- BaMg2IrGe [P4/mmm]: r2SCAN meta-GGA net spin magnetisation including spin-orbit coupling 0.55 μB per formula unit
- TaMoNi14 [No. 123]: r2SCAN meta-GGA net spin magnetisation including spin-orbit coupling 4.06 μB per formula unit
- CaCuIrO5 [P1]: r2SCAN meta-GGA net spin magnetisation including spin-orbit coupling 0.84 μB per formula unit
- BaSr4Ir [No. 12]: r2SCAN meta-GGA net spin magnetisation including spin-orbit coupling 0.62 μB per formula unit